Within r2SCAN with HSE06 band edges, Na vacancy in NaGaO2 (Pna21) (remark: further charges may be stable) is found to have a ZPL position for electron capture by a center of charge 0 of 2.89 eV, a Franck–Condon shift for electron capture at charge 0 of 1.05 eV, a mean phonon energy of the q → q − 1 electron-capture transition with q = 0 of 52 meV, a lower bound to the Huang-Rhys S factor for electron capture at a centre in charge state 0 of 20.3, a classical electron capture barrier for charge state 0 of 0.80 eV and a photoluminescence peak energy for radiative recombination of a conduction-band electron with the defect in charge state 0 of 1.84 eV.

Within r2SCAN with HSE06 band edges, a vacant Zn site in tetragonal Zn2GeSiP4 (I-4, no. 82) (site 2c at 0 0.5 0.25) (remark: further charges may be stable) is found to have a ZPL position for electron capture by a center of charge +2 of 1.37 eV, a Franck–Condon shift for electron capture at charge +2 of 0.21 eV, a mean phonon energy of the q → q − 1 electron-capture transition with q = +2 of 33 meV, a lower bound to the Huang-Rhys S factor for electron capture at a centre in charge state +2 of 6.4, a classical electron capture barrier for charge state +2 of 1.56 eV and a photoluminescence peak energy for radiative recombination of a conduction-band electron with the defect in charge state +2 of 1.15 eV.

Substitutional P on the S site in rhombohedral MgS (R3m, no. 160) (site 3a at 0 0 0.31) was studied in r2SCAN with HSE06 band edges, where its ZPL position for electron capture by a center of charge 0 equals 2.49 eV, its Franck–Condon shift for electron capture at charge 0 equals 0.64 eV, its mean phonon energy of the q → q − 1 electron-capture transition with q = 0 equals 38 meV, its lower bound to the Huang-Rhys S factor for electron capture at a centre in charge state 0 equals 16.7, its classical electron capture barrier for charge state 0 equals 1.36 eV and its photoluminescence peak energy for radiative recombination of a conduction-band electron with the defect in charge state 0 equals 1.86 eV.

Within r2SCAN+rVV10 with HSE06 band edges, substitutional La on the Sr site in orthorhombic ThSrBr6 (Pmma, no. 51) (remark: further charges may be stable; Its formation energy is below zero at every Fermi level, so either the crystal takes up this defect in bulk, or a competing phase that would limit it isn't listed) is found to have a zero-phonon line for hole capture in charge state 0 of 3.16 eV, an E_rel (h⁺ capture at q = 0) of 0.56 eV, an average vibrational quantum for hole capture by a center of charge 0 of 17 meV, a Huang–Rhys factor (lower bound) for hole capture in the 0 charge state of 33.7, a classical barrier ΔEb for non-radiative hole capture in the 0 charge state of 3.05 eV and an Eem (radiative h⁺ capture, initial charge 0) of 2.61 eV.